Computed values

| crystal | symmetry | method | result |
|---|---|---|---|
| ThNiSi | P63/mmc | r²SCAN | mass density 9.07 g/cm^3; formation energy with respect to competing phases 12 meV/atom; E$_{coh}$ per atom 5.91 eV per atom; density of states at the Fermi level 0.71 per eV per atom |
| Ba5 Cd6 | P$\bar{6}$m2, hexagonal | r²SCAN | mass density 5.655 g/cm^3; ⟨d$_{NN}$⟩ 3.368 Å; a 6.287 Å; c-axis lattice parameter 11.67 Å; average distance between Cd and its 3 nearest neighbours 3.089 Å |